Crystal; Symmetry; Case; Method; Result
aluminum tetraoxycarbide; Cmc21; CB electrons; HSE06 with spin–orbit coupling; "(S²σ/τ)_max at T = 600 K 7.2 ×10¹⁰ W/(m K² s); (S²σ/τ)_max at T = 900 K 13 ×10¹⁰ W/(m K² s)"
Bi2Sb4O8S; P-1; -; r2SCAN; theoretical E_gap 2.1 eV
RuIr2Zn; P4/mmm; 193Ir Mössbauer effect; r2SCAN; isomer shift at Ir nuclei with respect to a metallic Ir absorber 0.23 mm/s
Ti2Rh5Ga; Pbam; -; r2SCAN; worst-axis resistivity scaling figure of merit ρ0 × λ 27.3 ×10⁻¹⁶ Ω m²
Rb2CoCrS4; Fddd; -; r2SCAN+rVV10; average electron effective mass 4.90 mₑ
TbVO4; I41/amd; holes; r2SCAN with spin–orbit coupling; "900 K Seebeck coefficient when doped to 1e+18 carriers per cubic centimeter 881 μV/K; 900 K Seebeck coefficient when doped to 1e+19 carriers per cubic centimeter 683 μV/K; 900 K Seebeck coefficient when doped to 1e+20 carriers per cubic centimeter 484 μV/K; 900 K Seebeck coefficient when doped to 1e+21 carriers per cubic centimeter 288 μV/K"
LaAg5In2; C2/m; -; r2SCAN; enthalpy of formation -0.2 eV/atom
Pnma SrV2O6(100) on R-3m SnSb2Te4(0001); -; -; r2SCAN+rVV10; "W_sep 0.19 J m⁻²; shortest interatomic distance across the interface 2.87 Å; dipole potential step across the interface 1.55 eV"
SrCaPd; P21/m; -; r2SCAN+rVV10; spin polarization of the density of states at the Fermi level 1 %
manganese(II) phosphate; P21/c; 300 K; r2SCAN+U; "phonon thermal conductivity along the a axis 1.6 W/(m K); κph ∥ b 2.1 W/(m K); κph ∥ c 1.3 W/(m K)"
Mg3Zn4; P63/m; -; r2SCAN; K0 58 GPa
Tl2CrF6; P-3m1; (10-11)-oriented surface, 10.4 Å thick; HISS; E_vac − E_CBM 6.2 eV